Simulation summary

- ScIrSi (No. 62): r²SCAN degree of current spin polarization (negative when minority-spin dominated) 0.0 %, minimum plasma frequency over all directions 1.50 eV, highest Drude plasma frequency along any direction 2.10 eV, ρλ product 41.3 10⁻¹⁶ Ω m², ρ × λ (best axis) 35.0 10⁻¹⁶ Ω m², ρλ along the worst axis 63.0 10⁻¹⁶ Ω m²